Computed values

- Ge<sub>5</sub>S<sub>2</sub>SeTe<sub>2</sub> in R-3m, rhombohedral: GGA-PBEsol unit-cell volume (hexagonal axes) 662.4 Å³, number of formula units Z 3